Computed values

* Au3PtSr4 (Pmm2, No. 25): r²SCAN real permittivity ε′ at 633 nm 0.13, imaginary part of the dielectric function at 633 nm 9.0